Computed values

[r2SCAN+rVV10] Sr₃Sn₂O₇ [Cmmm]: effective mass of electrons = 0.30 m₀
[HSE06 with spin–orbit coupling] Ag₂HgSiTe₃Se [Cm]: intrinsic conductivity normalised by the relaxation time τ at 600 K = 0.00094 ×10¹⁸ per Ω m s, intrinsic conductivity normalised by the relaxation time τ at 900 K = 0.029 ×10¹⁸ per Ω m s
[r²SCAN] amorphous HfSiO4, interstitial C, mean over sites, Fermi level at the valence band's top, against graphite (remark: the same calculation in HSE06 failed its lab check; a learned potential made the glass): formation energy for q = +3 = -0.59 eV, formation energy for q = +2 = -0.62 eV, formation energy for q = +1 = 2.11 eV, formation energy for q = 0 = 4.24 eV, formation energy for q = -1 = 7.18 eV, formation energy for q = -2 = 10.36 eV
[HSE06 with spin–orbit coupling] La₄N₂Te₂S [C2/m], holes: Seebeck coefficient S at T = 300 K and doping concentration 1e+18 cm⁻³ = 455 μV K⁻¹, Seebeck coefficient S at T = 300 K and doping concentration 1e+19 cm⁻³ = 264 μV K⁻¹, Seebeck coefficient S at T = 300 K and doping concentration 1e+20 cm⁻³ = 111 μV K⁻¹, Seebeck coefficient S at T = 300 K and doping concentration 1e+21 cm⁻³ = 42 μV K⁻¹
[r²SCAN] AlV3O9 [C2/c]: average self-force constant of Al = 255 N/m, average self-force constant of V = 793 N/m, average self-force constant of O = 276 N/m
[r²SCAN] La₂Pd₅Au₅ [Pmmm]: width of the energy range where the principal components of Re ε differ in sign = 0.00 eV, average interband contribution to Im(ε) in the 800–2500 nm range = 38
[r²SCAN] Ni₈In₂As [P4/mmm]: intensity reflection coefficient at 450 nm = 51 %, intensity reflection coefficient at 550 nm = 60 %, intensity reflection coefficient at 633 nm = 66 %, intensity reflection coefficient at 650 nm = 67 %
[r²SCAN] La₂OsO₅ [I4/m]: in-plane (ab) hole effective mass = 9.0 m₀, hole effective mass along c = 6.8 m₀
[r²SCAN] dilute alloy of Ag in Cu: sensitivity of stacking-fault energy to solute concentration = -1.00 mJ/m² per at.%, SFE of the solute-free matrix = 51.1 mJ/m², volume change per solute atom = 6.21 Å3
[r²SCAN] Ca₂Mg₁₇ [R3̄m]: NN Mg–Mg separation = 2.98 Å, distance between the nearest calcium and magnesium atoms = 3.61 Å
[r²SCAN] Sc₃NiIr₂Sn₃ [P6̄2m]: Sc 3d PDOS per atom integrated over occupied states = 1.9, centre of gravity of the occupied Sc 3d states with respect to the Fermi energy = -2.34 eV, Ni 3d PDOS per atom integrated over occupied states = 8.9, centre of gravity of the occupied Ni 3d states with respect to the Fermi energy = -2.25 eV, Ir 5d PDOS per atom integrated over occupied states = 8.1, centre of gravity of the occupied Ir 5d states with respect to the Fermi energy = -2.67 eV
[r²SCAN] Au₈Ag (110) [I4/mmm], 12.2 Å film: work function φ = 5.04 eV
[r²SCAN] NiSiTe [Pca2₁], at 600 K (remark: metallic, and in good metals electrons carry most of the heat; the lattice part leaves out scattering by electrons, so may be too high): a-axis κph within one 100 nm crystallite = 3.1 W/m-K, κL along b in a single 100 nm grain = 2.2 W/m-K, single-grain lattice thermal conductivity κl (c axis, 100 nm grain) = 3.7 W/m-K
[HSE06] SrLaCuTe₃ [Pnma]: calculated VBM–CBM gap = 1.38 eV
[r²SCAN] BaZn3ScGaO7 [P63mc]: position of the strongest infrared absorption band = 456 cm^-1, IR intensity of the most intense mode = 2193 km/mol, combined IR intensity of all vibrational modes = 8563 km/mol, highest polar LO phonon frequency = 686 cm^-1
[r2SCAN+U] Ag₂Co₂In(PO₄)₃ [C2/c]: volume per atom = 11.4 Å^3/atom